Task: estimate the r2SCAN+rVV10 result for C₁₃H₁₃N₃O₄ [P2₁, No. 4].
Answer: mean Bader charge (C) 0.20 e, mean Bader charge (H) 0.24 e, mean Bader charge (O) -0.89 e and mean Bader charge (N) -0.71 e

Q: What does DFT (r2SCAN) give for Ni₂Pt₃Cu₃ [Immm, No. 71]?
A: The mean Bader charge (Ni) is 0.26 e, the mean Bader charge (Pt) is -0.50 e and the mean Bader charge (Cu) is 0.33 e.

Q: What does DFT (r2SCAN) give for Ba2La3Ti3NbO15 [P3c1]?
A: The mean Bader charge (Ba) is 1.61 e, the mean Bader charge (La) is 2.18 e, the mean Bader charge (Ti) is 2.30 e, the mean Bader charge (Nb) is 2.78 e and the mean Bader charge (O) is -1.29 e.

Q: What does DFT (r2SCAN) give for Y₂FeIr₄Ge₃ [P4̄m2, No. 115]?
A: The mean Bader charge (Y) is 1.83 e, the mean Bader charge (Fe) is 0.53 e, the mean Bader charge (Ir) is -1.25 e and the mean Bader charge (Ge) is 0.26 e.